Computed values

BaMn2Sb2 in I4/mmm by DFT-PBE => cell volume 271.0 Å³, number of formula units Z 2
K3RbAg2Bi2 in Pm, No. 6 by hybrid DFT (HSE06) => unit cell volume 301.0 Å³, number of formula units Z 1, volume per atom 37.62 Å³
Hf2Bi in C2/m by r²SCAN+rVV10 => cell volume V 592.8 Å³, number of atoms in the cell 24
AlGeTaO6 in P42nm, No. 102 by OFR2 => unit-cell volume (18 atoms) 180.3 Å³, volume per atom 10.02 Å³
Ni2In-type MnNiSi by MACE-MPA-0 (machine-learned potential) => conventional cell volume (Z = 2) 69.19 Å³, volume per atom 11.53 Å³
Ag3Cu7 in C2/m by DFT (r2SCAN) => volume of the conventional unit cell 265.8 Å³, number of formula units Z 2
LiTb2CuO2Se2 in P-4m2, No. 115 by DFT (r2SCAN) => unit-cell volume 132.7 Å³, number of formula units Z 1
actinium chloride in P63/m, No. 176 by r²SCANh => conventional cell volume (8 atoms) 234.4 Å³